First-principles data

formula  symmetry  theory  result
PuRuAsH2  No. 63  r2SCAN  field gradient Vzz (Ru) -9.75 ×10²¹ V/m²; field gradient's asymmetry (Ru) 0.97; quadrupole coupling size (Ru) 108 MHz; highest NQR line (Ru) 28.8 MHz; field gradient Vzz (As) -8.77 ×10²¹ V/m²; field gradient's asymmetry (As) 0.88
CoGa2Se4  I-4  r2SCAN  field gradient Vzz (Co) 1.03 ×10²¹ V/m²; field gradient's asymmetry (Co) 0.02; quadrupole coupling size (Co) 10.4 MHz; highest NQR line (Co) 2.23 MHz; field gradient Vzz (Se) -20.5 ×10²¹ V/m²; field gradient's asymmetry (Se) 0.58
La6NiRhIn2  No. 2  r2SCAN  field gradient Vzz (In) -3.06 ×10²¹ V/m²; field gradient's asymmetry (In) 0.38; quadrupole coupling size (In) 57.1 MHz; highest NQR line (In) 9.40 MHz
K2Ca4USi4O16  No. 2  r2SCAN  field gradient Vzz (K) -1.96 ×10²¹ V/m²; field gradient's asymmetry (K) 0.52; quadrupole coupling size (K) 2.86 MHz; highest NQR line (K) 1.49 MHz; field gradient Vzz (U) 78.9 ×10²¹ V/m²; field gradient's asymmetry (U) 0.76